Ag3F7Hf [Cm], (010) facet, AgF termination above F, from the bulk band edges by r2SCAN => surface ionization potential (IP) 6.62 eV
CoMoO6Sr2 [P-1], (10-1) facet, half a plane of Co termination above SrO2, from the bulk band edges by r2SCAN+U => surface ionization potential (IP) 4.59 eV
C6H12CaMnO12 [C2/c], (31-1) facet, H (out of CH4O) termination above H, HO (out of HO2), half a plane of H2O2, O (out of HO2), CH3O (out of CH4O) and O, from the bulk band edges by r2SCAN+U+rVV10 => surface ionization potential (IP) 5.14 eV
KLuS2 [R-3m], (10-11) facet, half a plane of K termination above S, from the bulk band edges by HSE06 => surface ionization potential (IP) 4.95 eV
trirutile O6Ta2V, (100) facet, 2 O termination above O, from the bulk band edges by r2SCAN+U => surface ionization potential (IP) 5.89 eV
GeO6Se2 [P2_1/c], (011) facet, O termination above Se and O, from the bulk band edges by r2SCAN => surface ionization potential (IP) 7.95 eV
BaCuS3Y [Cmcm], (130) facet by r2SCAN => surface ionization potential (IP) 4.01 eV
Cd8SeTe7 [F-43m], (100) facet, half a plane of Cd termination above 4 Te, from the bulk band edges by HSE06 => surface ionization potential (IP) 5.53 eV
S3Sb2, Sb_S (q = 0) defect (2-fold site) in a sheet, 30-atom supercell by PBEsol (remark: doubtful) => ionization potential (IP) 4.96 eV
CrF4Sr [I4/mcm], (001) facet, half a plane of Cr termination above 2 F, from the bulk band edges by r2SCAN+U => surface ionization potential (IP) 5.39 eV
CsN3O4 [Pca2_1], (010) facet, O termination above O and O, from the bulk band edges by HSE06 => surface ionization potential (IP) 7.90 eV
K4S2SeZn [P2_1/c], (001) facet by r2SCAN => surface ionization potential (IP) 3.97 eV
AlMgNO [Pca2_1], (110) facet, AlN termination above AlN, from the bulk band edges by HSE06 => surface ionization potential (IP) 6.47 eV
Li3Sr2NbN4 [Pnnm], (001) surface, ending in 2 Li (out of Li2SrN2) over SrN2 (out of Li2SrN2) and Li2Sr2Nb2N4, from the bulk band edges by HSE06 => surface ionization potential (IP) 3.28 eV
F6GaNa3 [P2_1/c], (001) facet, Na termination above F, from the bulk band edges by HSE06 => surface ionization potential (IP) 9.14 eV
AsP4Y [P2_1/m], (10-1) facet, As (out of YAs) termination above Y (out of YAs) and 2 P, from the bulk band edges by r2SCAN => surface ionization potential (IP) 5.01 eV
AuCoF6 [P-1], ultrathin sheet, 2-layer-thick film by HSE12 => surface ionization potential (IP) 10.99 eV
Cu2Mg2Sb4Sr3 [P-3m1], (10-10) facet, half a plane of Sr termination above MgCuSb2, from the bulk band edges by r2SCAN+rVV10 => surface ionization potential (IP) 2.26 eV
Cu2SiSeS2 [Imm2], (010) surface, ending in Cu over S, from the bulk band edges by HSE06 => surface ionization potential (IP) 5.24 eV
Ca2YGaTe5 [Cmc21], (010) surface, ending in Te over Te, from the bulk band edges by r2SCAN+rVV10 => surface ionization potential (IP) 5.86 eV
H2Rb2Te [C2/c], (010) facet, 8.9 Å thick layer by SCAN+rVV10 => surface ionization potential (IP) 3.69 eV
Au2Ca2PSb [P3m1], (11-20) facet, 4.4 Å thick layer by HSE06 => surface ionization potential (IP) 3.87 eV
CdN2Ti [I4_1/amd], (100) facet by r2SCAN => surface ionization potential (IP) 3.87 eV
CuHfSe3Tl [Cmcm], (010) facet, half a plane of Tl termination above 2 Se, from the bulk band edges by HSE06 => surface ionization potential (IP) 4.24 eV